DFT results

Crystal; Symmetry; Method; Formation energy [eV per atom]
KZrSe2; P63/mmc, hexagonal; r²SCAN; -1.57
ordered PtGe0.5Si0.5; Pmn21, orthorhombic; GGA-PBEsol; -0.62
KLa2CuS4; Cmcm, orthorhombic; r²SCAN; -1.96
YHf2NbO8; C2, monoclinic; r²SCAN; -3.58
La2MgSb4; I-4m2, tetragonal; r²SCAN; -0.98
TaSCl3; P2/c; r²SCAN+rVV10; -1.41
Pd6PtZn2Tl; Cmmm; r²SCAN; -0.30
CsGaH4; P213, cubic; r²SCAN; -0.25